* BTe [R-3m]: r2SCAN+SOC r²SCAN bandgap including SOC 1.44 eV
* As3S6Y [P2_1/m]: r2SCAN+SOC r²SCAN bandgap including SOC 0.86 eV
* At4MgRb2 [I4/mmm]: r2SCAN+SOC r²SCAN bandgap including SOC 1.78 eV
* C7H9N3O2 [P-1]: r2SCAN+SOC r²SCAN bandgap including SOC 2.83 eV
* C6H8N10 [P2_1/c]: r2SCAN+SOC r²SCAN bandgap including SOC 2.98 eV
* TlBe2(BO3)F2 [R32]: r2SCAN+SOC r²SCAN bandgap including SOC 4.59 eV
* fluorite calcium fluoride: r2SCAN+SOC r²SCAN bandgap including SOC 8.03 eV; vs observed: band gap = 12.5 eV
* aluminum sulfide [Cc]: r2SCAN+SOC r²SCAN bandgap including SOC 3.42 eV; vs observed: Al2S3 (wurtzite): band gap = 4.1 eV (298 K)